First-principles data

r2SCAN+rVV10 gives RbPmTe$_{2}$ in R-3m a unit cell volume (hexagonal axes) of 460.4 Å³ and a number of formula units Z of 3. r2SCAN predicts that LaScIr in Pnma has a volume of the unit cell (Z = 4) of 283.3 Å³. r2SCAN+rVV10 predicts that ordered SnS$_{0.25}$Se$_{0.75}$ in Pm has a volume of the conventional unit cell (8 atoms) of 213.6 Å³. SOGGA gives Hf$_{4}$PtPd in P4/mmm a cell volume (Z = 1) of 111.7 Å³. r2SCANh gives CdZn$_{2}$S$_{3}$ in Cmc2$_{1}$ a unit cell volume of 511.7 Å³ and a number of formula units Z of 4. PBEsol predicts that BaHfSn2O7 in Imma has a cell volume (44 atoms) of 583.8 Å³ and a volume per atom of 13.27 Å³. r2SCAN predicts that β1-Cu$_{3}$Al in Fm-3m has a volume of the unit cell (16 atoms) of 193.5 Å³. HSE06 predicts that Mg$_{2}$PbHg$_{4}$Te$_{7}$ in R3m has a volume of the unit cell (hexagonal axes) of 1531 Å³ and a number of atoms in the cell of 42. r2SCAN gives ScTiCo$_{2}$ in P4/mmm a conventional cell volume of 57.63 Å³, a number of formula units Z of 1 and a volume per atom of 14.41 Å³. PBEsol gives wurtz-stannite CZSiS a volume of the conventional unit cell of 282.7 Å³, a number of formula units Z of 2 and a volume per atom of 17.67 Å³. r2SCAN predicts that silver vanadium trioxide (AgVO$_{3}$) in P2$_{1}$/m has a unit cell volume of 148.3 Å³, a number of formula units Z of 2 and a volume per atom of 14.83 Å³. r2SCAN predicts that WAg in Pmma has a conventional cell volume (4 atoms) of 65.52 Å³. HSE03 predicts that SrAgSn in P-6m2 has a unit-cell volume (3 atoms) of 83.29 Å³ and a volume per atom of 27.76 Å³. MACE-MPA-0 (machine-learned potential) predicts that TiCoC$_{2}$ in P4/nmm has a conventional cell volume (8 atoms) of 74.70 Å³ and a volume per atom of 9.337 Å³. r2SCAN gives Tb$_{4}$CoAg in F-43m a unit cell volume (96 atoms) of 2333 Å³. r2SCAN predicts that Cs$_{2}$PbClI$_{3}$ in Immm has a volume of the unit cell of 698.1 Å³ and a number of formula units Z of 2.